When orthorhombic GaOF (space group Pmn21, no. 31) is calculated with HSE06 hybrid DFT, the magnetic moment per formula unit is 0.00 μB.

We ran DFT-LDA on tetragonal Sr3Ru2O7 (space group I4/mmm, no. 139) and found that its magnetic moment per formula unit is 2.65 μB.

When B1 RbI is calculated with r²SCAN+rVV10, the magnetic moment per formula unit is 0.00 μB.

When orthorhombic ErOF (space group Cmme, no. 67) is calculated with r²SCAN-L, the magnetic moment per formula unit is 0.00 μB.

We ran DFT-LDA on Ba2FeMoSe6 (space group I4/m) (remark: doubtful; another spin order may be lower) and found that its magnetic moment per formula unit is 1.79 μB.

We ran HSE06 hybrid DFT on tetragonal RbCuCrTe2 (space group I-4m2, no. 119) (remark: another spin order may be lower) and found that its magnetic moment per formula unit is 4.0 μB.

We ran HSE12 on triclinic MgMn2NbO6 (space group P1, no. 1) (remark: another spin order may be lower) and found that its magnetic moment per formula unit is 1.0 μB.

We ran r2SCAN meta-GGA on cubic AcTiO3 (space group Pm-3m, no. 221) and found that its magnetic moment per formula unit is 0.00 μB.

We ran DFT (PBE) on orthorhombic Cu3SnSe2S2 (space group Pmn21, no. 31) and found that its magnetic moment per formula unit is 0.00 μB.

When Mg5Ni2RuO8 (space group I4/mmm) is calculated with r2SCAN meta-GGA, the magnetic moment per formula unit is 0.00 μB.

When monoclinic YPO4 (space group P21/c, no. 14) is calculated with r²SCAN+rVV10, the magnetic moment per formula unit is 0.00 μB.

We ran r2SCAN meta-GGA on trigonal CsSc2OsS2 (space group P-3m1, no. 164) and found that its magnetic moment per formula unit is 0.00 μB.

We ran PBEsol+SOC on L10 CoPt (space group P4/mmm) and found that its magnetic moment per formula unit is 2.15 μB.

When orthorhombic Cs2HgCdZnSnSb4 (space group C222, no. 21) is calculated with HSE06 hybrid DFT, the magnetic moment per formula unit is 0.00 μB.

When Cs2LiMoF6 (space group Fm-3m) is calculated with r²SCAN+U, the magnetic moment per formula unit is 0.00 μB.

When monoclinic TiV2N3 (space group C2/m, no. 12) is calculated with r2SCAN meta-GGA, the magnetic moment per formula unit is 0.00 μB.

When LaFe2 (space group Fd-3m) is calculated with rVV10+U, the magnetic moment per formula unit is 3.54 μB.

We ran r2SCAN meta-GGA on orthorhombic K2MgTi5O12 (space group Amm2, no. 38) and found that its magnetic moment per formula unit is 0.00 μB.

We ran PBE+U on Eu2InSi2 (space group P4/mbm) and found that its magnetic moment per formula unit is 0.00 μB.

We ran r2SCAN meta-GGA on Cs2Ba(SeO3)2 (space group R-3m) and found that its magnetic moment per formula unit is 0.00 μB.

When orthorhombic Tm(OH)3 (space group Pna21, no. 33) is calculated with optB86b-vdW (remark: 4f moments left out), the magnetic moment per formula unit is 0.00 μB.

When MnPb3O8 (space group R-3m) is calculated with HSE06 hybrid DFT (remark: another spin order may be lower), the magnetic moment per formula unit is 3.0 μB.

When monoclinic CuCdO2 (space group C2, no. 5) is calculated with r2SCAN meta-GGA, the magnetic moment per formula unit is 0.00 μB.

When monoclinic (CNCl)(CCl4) (space group P21/m, no. 11) is calculated with r2SCAN meta-GGA, the magnetic moment per formula unit is 0.00 μB.